Simulation summary

crystal  symmetry  functional  unit cell volume [Å³]  number of atoms in the cell  volume per atom [Å³]
SrBi2O6  P-31m, #162  RPBE  155.5  9  17.28